Crystal & Symmetry & System & Method & Remark & Result & observed \\
\hline
a-B$_{48}$N$_{39}$C$_{8}$H$_{5}$ (3.013 g/cm3) & - & - & r2SCAN+rVV10 & a learned potential made the glass; the glass is under strong stress & lattice vibrational entropy at room temperature 0.598 k_B per atom; E$_{ZPE}$ 158 meV atom⁻¹ & - \\
Ca2ZnGe3 & P63/mmc & - & r2SCAN & - & energy above hull (E$_{hull}$) 17 meV atom⁻¹; E$_{coh}$ 3.45 eV per atom; D(E$_{F}$) 0.11 per eV per atom; band-structure Sommerfeld coefficient γ$_{band}$ 1.62 mJ/(mol K²); density 4.52 g cm⁻³ & - \\
HfTaSi & I4/mmm & - & r2SCAN & - & energy above hull (E$_{hull}$) 41 meV atom⁻¹; E$_{coh}$ 7.03 eV per atom; D(E$_{F}$) 0.38 per eV per atom; band-structure Sommerfeld coefficient γ$_{band}$ 2.70 mJ/(mol K²); density 12.11 g cm⁻³; E$_{form}$ (SOC) -0.705 eV per atom & - \\
Ge1 Ta1 V1 & Imma & - & PBEsol+DMFT & - & Sommerfeld coefficient γ 6.372 mJ/(mol K²) & - \\
lithiotantite (LiTa$_{3}$O$_{8}$) & - & - & r2SCAN & - & C$_{v}$(50 K) 32 J/(mol K); C$_{v}$(100 K) 89 J/(mol K); C$_{v}$(200 K) 175 J/(mol K); C$_{v}$(298 K) 223 J/(mol K); C$_{v}$(600 K) 275 J/(mol K); C$_{v}$(1000 K) 289 J/(mol K) & - \\
Ba3 In1 O9 Ti2 & P$\bar{3}$m1 & - & r2SCAN & - & energy above hull (E$_{hull}$) 28 meV atom⁻¹; E$_{coh}$ 5.86 eV per atom; D(E$_{F}$) 0.36 per eV per atom; band-structure Sommerfeld coefficient γ$_{band}$ 12.8 mJ/(mol K²); density 6.23 g cm⁻³ & - \\
a-Zr$_{58}$N$_{34}$Pd$_{8}$ & - & - & r2SCAN & a learned potential made the glass; some cells are partly ordered & total DOS at the Fermi level 0.50 per eV per atom; bare Sommerfeld coefficient 1.4 ×10⁻⁴ k_B/K per atom & - \\
Ag1 Ir1 La3 & Pnma & - & r2SCAN & - & energy above hull (E$_{hull}$) 5 meV atom⁻¹; E$_{coh}$ 4.88 eV per atom; D(E$_{F}$) 0.84 per eV per atom; band-structure Sommerfeld coefficient γ$_{band}$ 9.90 mJ/(mol K²); density 8.01 g cm⁻³; E$_{form}$ (SOC) -0.510 eV per atom & - \\
NiIn with copper occupying 6 out of 12 nickel sites and zinc occupying 5 out of 12 indium sites & - & - & r2SCAN & it fails the test of stability & volume change on formation from the elements 0.221 %; energy of formation ΔE$_{f}$ -0.110 eV/atom; energy with respect to the most stable combination of other phases 0.059 eV/atom & - \\
Ca1 Ge1 In1 & P$\bar{6}$2m & - & r2SCAN & - & energy above hull (E$_{hull}$) 63 meV atom⁻¹; E$_{coh}$ 3.30 eV per atom; D(E$_{F}$) 0.37 per eV per atom; band-structure Sommerfeld coefficient γ$_{band}$ 2.64 mJ/(mol K²); density 5.14 g cm⁻³ & - \\
Ce3 Sb5 Ti1 & P6$_{3}$/mcm & - & r2SCAN+rVV10 & - & energy above hull (E$_{hull}$) 0.0 meV atom⁻¹; E$_{coh}$ 4.64 eV per atom; D(E$_{F}$) 0.57 per eV per atom; band-structure Sommerfeld coefficient γ$_{band}$ 12.06 mJ/(mol K²); density 7.47 g cm⁻³; E$_{form}$ (SOC) -1.099 eV per atom & - \\
DyCrO3 & Pnma & - & r2SCAN+U & - & C$_{v}$(50 K) 12.5 J/(mol K); C$_{v}$(100 K) 35.0 J/(mol K); C$_{v}$(200 K) 73.5 J/(mol K); C$_{v}$(298 K) 94.5 J/(mol K); C$_{v}$(600 K) 115.5 J/(mol K); C$_{v}$(1000 K) 121.5 J/(mol K) & - \\
MgTi(BO3)2 & R-3 & - & r2SCAN, quasi-harmonic to first order, at constant pressure, with the electrons' part, if any & - & heat capacity at constant pressure at room temperature (r2SCAN) 155 J/(mol K) & - \\
Ag1 Nb1 Si2 & P4/nmm & - & PBEsol+DMFT & - & Sommerfeld coefficient γ 2.496 mJ/(mol K²) & - \\
TiW3O8 & P2 & - & PBEsol+DMFT & - & Sommerfeld coefficient γ 14.40 mJ/(mol K²) & - \\
In1 Sc1 Y1 & P6$_{3}$/mmc & - & r2SCAN & - & energy above hull (E$_{hull}$) 18 meV atom⁻¹; E$_{coh}$ 4.00 eV per atom; D(E$_{F}$) 0.93 per eV per atom; band-structure Sommerfeld coefficient γ$_{band}$ 6.57 mJ/(mol K²); density 5.34 g cm⁻³ & - \\
Mg4 Ru1 Y9 & P6$_{3}$/mmc & - & r2SCAN & - & energy above hull (E$_{hull}$) 0.0 meV atom⁻¹; E$_{coh}$ 3.76 eV per atom; D(E$_{F}$) 0.85 per eV per atom; band-structure Sommerfeld coefficient γ$_{band}$ 28.1 mJ/(mol K²); density 4.15 g cm⁻³ & - \\
Ta2NbSe4 & C2/m & - & r2SCAN & - & energy above hull (E$_{hull}$) 44 meV atom⁻¹; E$_{coh}$ 5.49 eV per atom; D(E$_{F}$) 0.38 per eV per atom; band-structure Sommerfeld coefficient γ$_{band}$ 6.30 mJ/(mol K²); density 9.03 g cm⁻³; E$_{form}$ (SOC) -0.855 eV per atom & - \\
Rh2Ir3 & I4/mmm & - & r2SCAN & - & energy above hull (E$_{hull}$) 11 meV atom⁻¹; E$_{coh}$ 6.47 eV per atom; D(E$_{F}$) 1.09 per eV per atom; band-structure Sommerfeld coefficient γ$_{band}$ 12.85 mJ/(mol K²); density 18.55 g cm⁻³; E$_{form}$ (SOC) -0.028 eV per atom & - \\
Ag1 Hf1 Pd1 & Cmcm & - & r2SCAN & - & energy above hull (E$_{hull}$) 0.0 meV atom⁻¹; E$_{coh}$ 4.94 eV per atom; D(E$_{F}$) 0.31 per eV per atom; band-structure Sommerfeld coefficient γ$_{band}$ 2.19 mJ/(mol K²); density 12.39 g cm⁻³; E$_{form}$ (SOC) -0.495 eV per atom & - \\
alpha-Ti & - & - & PBEsol+DMFT & - & Sommerfeld coefficient γ 2.672 mJ/(mol K²) & Sommerfeld coefficient = 3.35 mJ/(mol K²) (hcp, specific heat) \\
C1 Nb1 Si1 Zr1 & P$\bar{6}$m2 & - & PBEsol+DMFT & - & Sommerfeld coefficient γ 5.000 mJ/(mol K²) & - \\
As1 Ba1 Pd1 & P$\bar{6}$m2 & (11$\bar{2}$0) surface plane, 8.6 Å film & PBEsol+DMFT & - & Sommerfeld coefficient γ 4.407 mJ/(mol K²) & - \\
InTe2 & Pmma & - & PET-MAD, harmonic, on a structure that the potential relaxed and DFT didn't & - & MLIP ratio of the top to the bottom of the first phonon gap (1 if gapless) 1.04; E$_{ZP}$ (ML potential) 18.5 meV atom⁻¹; vibrational entropy at 298 K from a machine-learning potential 144.6 J/(mol K) & - \\
Fe3 N8 W4 & C2/m & - & r2SCAN & - & energy above hull (E$_{hull}$) 34 meV atom⁻¹; E$_{coh}$ 6.00 eV per atom; D(E$_{F}$) 0.27 per eV per atom; band-structure Sommerfeld coefficient γ$_{band}$ 9.6 mJ/(mol K²); density 10.99 g cm⁻³; E$_{form}$ (SOC) -0.370 eV per atom & - \\
In2 Se5 Ti1 & P$\bar{1}$ & - & a learned potential, harmonic, at constant volume, without any electrons' part, on a structure that the potential relaxed and DFT didn't & - & lattice specific heat C$_{v}$ at 298 K (harmonic phonons, ML potential) 190.4 J/(mol K) & - \\
Al5 Au1 Mo1 Ta1 & Pmm2 & - & PBEsol+DMFT & - & Sommerfeld coefficient γ 5.496 mJ/(mol K²) & - \\
Ag1 Al8 Pd2 & C2/m & - & r2SCAN & - & energy above hull (E$_{hull}$) 54 meV atom⁻¹; E$_{coh}$ 3.94 eV per atom; D(E$_{F}$) 0.20 per eV per atom; band-structure Sommerfeld coefficient γ$_{band}$ 5.2 mJ/(mol K²); density 5.06 g cm⁻³ & - \\
Co2 Pt9 Zn1 & P4/mmm & - & r2SCAN & - & energy above hull (E$_{hull}$) 0.0 meV atom⁻¹; E$_{coh}$ 5.38 eV per atom; D(E$_{F}$) 0.79 per eV per atom; band-structure Sommerfeld coefficient γ$_{band}$ 22.3 mJ/(mol K²); density 18.41 g cm⁻³; E$_{form}$ (SOC) -0.195 eV per atom & - \\
Nb1 W8 & I4/mmm & - & r2SCAN & - & energy above hull (E$_{hull}$) 4 meV atom⁻¹; E$_{coh}$ 7.83 eV per atom; D(E$_{F}$) 0.35 per eV per atom; band-structure Sommerfeld coefficient γ$_{band}$ 7.38 mJ/(mol K²); density 17.91 g cm⁻³; E$_{form}$ (SOC) -0.025 eV per atom & - \\
YIrGe2 & Immm & - & r2SCAN & - & vibrational contribution to the entropy at 50 K 14.0 J/(mol K); vibrational contribution to the entropy at 100 K 48.4 J/(mol K); vibrational contribution to the entropy at 200 K 103.2 J/(mol K); vibrational contribution to the entropy at 298 K 140.0 J/(mol K); vibrational contribution to the entropy at 600 K 208.0 J/(mol K); vibrational contribution to the entropy at 1000 K 258.4 J/(mol K) & - \\
Zr6CuSn & Pm-3 & -1% uniaxial strain along [111] & PBEsol+DMFT & - & Sommerfeld coefficient γ 6.224 mJ/(mol K²) & - \\